{"compound": "Na2Er2B2SeO10", "space_group": "P2_1/c, #14", "system": "(101) surface plane", "method": "r2SCAN", "surface energy γ [J/m2]": 1.00}
{"compound": "Nb2Ni2Rh intermetallic", "space_group": "P4/mbm, #127", "method": "r2SCAN", "unscreened Drude ħω_p [eV]": 3.42, "lowest bare plasma energy over all polarisations [eV]": 2.89, "position of the lowest plasmon resonance [eV]": 15.30, "total solar absorptance of an opaque surface [%]": 42, "daylight transmittance of a 10 nm film [%]": 15, "width of the hyperbolic region [eV]": 0.00}
{"compound": "Fe2RhPd2", "space_group": "C2/m", "method": "r2SCAN", "3d orbital population per Fe atom (occupied states)": 6.5, "occupied Fe 3d band center relative to the Fermi level [eV]": -3.47, "4d orbital population per Rh atom (occupied states)": 8.4, "occupied Rh 4d band center relative to the Fermi level [eV]": -2.53, "4d orbital population per Pd atom (occupied states)": 9.3, "occupied Pd 4d band center relative to the Fermi level [eV]": -3.37}
{"compound": "Zn8S5Se2Te", "space_group": "P3m1, #156", "system": "+1.5% biaxial strain parallel to (0001)", "method": "LAK", "median optical transition energy E_med [eV]": 6.457}
{"compound": "Ba10N5Cl4F", "space_group": "R-3m, #166", "method": "HSE06", "computed minimum vertical gap between the valence and conduction bands [eV]": 1.86, "computed band gap with SOC [eV]": 1.85}
{"compound": "Ag0.746Al0.254", "space_group": "Fm-3m, #225", "system": "random solid solution", "method": "r2SCAN", "average NN distance d(Ag–Ag) [Å]": 2.90, "average Ag–Al bond length [Å]": 2.83, "average NN distance d(Al–Al) [Å]": 2.91}
{"compound": "Zr2GeSi", "space_group": "P21/m", "method": "r2SCAN", "plasma frequency ω_p [eV]": 3.35, "root mean square (RMS) electron velocity on the Fermi surface [×10⁵ m/s]": 5.79, "ρ·λ [×10⁻¹⁶ Ω m²]": 26.7, "smallest intraband plasma frequency [eV]": 3.13, "maximum plasma energy ħω_p [eV]": 3.60, "resistivity–mean free path product along the best axis [×10⁻¹⁶ Ω m²]": 23.9}
{"compound": "InGa4P5 (indium gallium phosphide)", "space_group": "R3m, #160", "method": "GFN1-xTB (tight binding)", "compression modulus [GPa]": 71}
{"compound": "SrInN", "space_group": "P4/nmm", "method": "r2SCAN", "compression modulus [GPa]": 64}
{"compound": "tetragonal PdO", "system": "(201) surface plane", "method": "r2SCAN", "vacuum work function [eV]": 5.19}
{"compound": "Ga2SiS", "space_group": "I-42d", "method": "r²SCANh", "high-frequency dielectric constant ε_∞": 9.55, "lowest optical phonon frequency ω_opt(Γ) [cm^-1]": 87, "maximum zone-center phonon frequency with LO-TO splitting [cm^-1]": 424}
{"compound": "V3Pt contact on diamond(001)", "method": "r2SCAN", "interfacial energy γ [J/m2]": 3.49}